Computed values

Formula, Space group, Functional, Calculated energy gap [eV]
CeRbTe2, R-3m, DFT-HSE06, 2.27